DFT results

SnInSr in P-6m2 by r2SCAN meta-GGA => imaginary part of the interband dielectric function at 3 eV 14, imaginary part of the interband dielectric function at 5 eV 4.4
Nb2MoOs in F-43m by r2SCAN meta-GGA => calculated bandgap 0.00 eV
D0a Cu3Al(001) on a tetragonal Ga2Te5(101) substrate by r²SCAN+rVV10 with HSE06 band edges (remark: this method failed a lab check: a barrier's change between two metals on one substrate) => n-type Schottky barrier height 1.03 eV, p-type Schottky barrier height 0.47 eV
amorphous InGaO3 by r²SCAN+rVV10 (remark: a learned potential made the glass) => harmonic phonon specific heat at 500 K 0.481 kJ/(kg K), harmonic phonon specific heat at 600 K 0.497 kJ/(kg K)